Computed values

formula, symmetry, functional, result
BaSr2Mg, P4mm, GGA-PBEsol, unit cell volume 182.8 Å³; number of formula units Z 1
CsCl-type MgAu, -, GGA-PBEsol, cell volume 34.51 Å³; number of formula units Z 1; volume per atom 17.26 Å³
Pt3PdIn2, "P4/mmm, No. 123", GGA-PBEsol, volume of the conventional unit cell 98.54 Å³; number of formula units Z 1
Cd2SiS4, "Pnma, No. 62", r2SCAN+rVV10, cell volume V 610.1 Å³; number of formula units Z 4; volume per atom 21.79 Å³
Pb2S, P-3, r2SCAN+rVV10, unit cell volume 1270 Å³; number of atoms in the cell 45
Pt8GaGe2, Immm, r²SCAN, volume of the conventional unit cell (22 atoms) 340.2 Å³; volume per atom 15.46 Å³
Li2CaNb2O7, I4/mmm, GGA-PBEsol, volume of the unit cell (24 atoms) 277.0 Å³
CaV4O6, "Cmcm, No. 63", r²SCAN, volume of the unit cell (Z = 4) 454.1 Å³; volume per atom 10.32 Å³
MgScTa, "I4mm, No. 107", HSEsol, volume of the unit cell (6 atoms) 123.3 Å³
MnIrGe, "Pnma, No. 62", r²SCAN, unit-cell volume (Z = 4) 182.6 Å³; volume per atom 15.22 Å³
lutetium(III) selenide, "P2_1/m, No. 11", r2SCAN+rVV10, unit cell volume 489.6 Å³; number of atoms in the cell 20; volume per atom 24.48 Å³
LiFe2Cr3O8, R3m, r2SCAN+U, unit-cell volume (hexagonal axes) 432.2 Å³; number of atoms in the cell 42; volume per atom 10.29 Å³